First-principles data

| Crystal | Space group | Theory | Calculated energy band gap [eV] |
|---|---|---|---|
| Al4Pd5Zn | P4/mmm, tetragonal | DFT-PBEsol | 0.00 |
| La8GeSe7 | Fm-3m | DFT-HSE06 | 0.00 |